| Compound | Symmetry | System | Theory | Remark | Transition level above valence band (-4/-5) [eV] |
|---|---|---|---|---|---|
| alpha-Al2O3 | R-3c, #167 | C-La pair (C_Al–La_Al) | PBE0 | C_Al–La_Al(-4) has rearranged away from the named sites; the host may rearrange around C_Al–La_Al(-4); C_Al–La_Al(-4) may not be converged; C_Al–La_Al(-5) can rearrange into a lower defect; C_Al–La_Al(-5) has rearranged away from the named sites; the host may rearrange around C_Al–La_Al(-5); C_Al–La_Al(-5) may not be converged | 7.14 |